DFT results

| compound | space group | method | 450 nm reflectance [%] | 550 nm reflectance [%] | 633 nm reflectance [%] | 650 nm reflectance [%] |
|---|---|---|---|---|---|---|
| V6Si5 | Ibam | r2SCAN meta-GGA | 49 | 52 | 53 | 53 |
| ScCuSi | P21/m | r2SCAN meta-GGA | 49 | 53 | 50 | 50 |
| Y3Pt8In | R3m | r2SCAN meta-GGA | 59 | 60 | 54 | 54 |
| CaCd2 | P63/mmc | r2SCAN meta-GGA | 68 | 74 | 68 | 69 |
| Er4YAl15 | R-3m | r2SCAN meta-GGA | 61 | 61 | 62 | 62 |
| CrPdP | P-62m | r2SCAN meta-GGA | 47 | 48 | 49 | 49 |
| RbMg4Tl5 | P4/mmm | r2SCAN meta-GGA | 59 | 65 | 88 | 88 |
| VSb2 | I4/mcm | r2SCAN meta-GGA | 57 | 55 | 54 | 53 |
| Nb6VAl | Cmmm | r2SCAN meta-GGA | 54 | 60 | 64 | 64 |
| LaPd3PtB | P6/mmm | r2SCAN meta-GGA | 53 | 56 | 56 | 55 |
| Li(O2)4 | R-3m | r2SCAN meta-GGA | 11 | 7 | 3 | 3 |
| Hf4ZrGa | C2/m | r2SCAN meta-GGA | 51 | 56 | 60 | 61 |
| Nb2Rh2In | P4/mbm | r2SCAN meta-GGA | 54 | 58 | 58 | 58 |
| La3RuIn | P63/mmc | r2SCAN meta-GGA | 48 | 49 | 56 | 58 |
| LaPd2Si3 | I4/mmm | r2SCAN meta-GGA | 45 | 45 | 48 | 49 |
| ordered CaHf0.5Ti0.5As2 | P2/m | r2SCAN meta-GGA | 35 | 34 | 40 | 43 |
| CaAg2Ge | P4/nmm | r2SCAN meta-GGA | 63 | 61 | 62 | 62 |
| Sc4OsCd3 | P4/mmm | r2SCAN meta-GGA | 45 | 47 | 47 | 47 |
| Mg2Pt5Sn | Pbam | r2SCAN meta-GGA | 61 | 68 | 70 | 70 |
| FePd4Cu | Cmmm | r2SCAN meta-GGA | 65 | 66 | 69 | 69 |
| SrLaPt2 | P2_1/m | r2SCAN meta-GGA | 49 | 45 | 43 | 42 |
| Ca6PdIn5 | Immm | r2SCAN meta-GGA | 52 | 53 | 60 | 62 |
| NaYCu2P2 | P-3m1 | r2SCAN meta-GGA | 32 | 46 | 45 | 44 |
| SrLa2AlN | P4/mmm | r2SCAN+rVV10 | 46 | 48 | 52 | 51 |